First-principles data

Task: estimate the DFT (r2SCAN) result for CsK2PuF6 (space group R3).
Answer: electron density-of-states effective mass 14 mₑ, effective density of states in the conduction band at 300 K 1.3e+21 cm⁻³, energy separation to the next conduction band of the same spin 0.02 eV, energy distance to the bottom of the conduction band of opposite spin 0.56 eV, valence band DOS mass 30 mₑ and 300 K effective density of valence-band states NV 4.2e+21 cm⁻³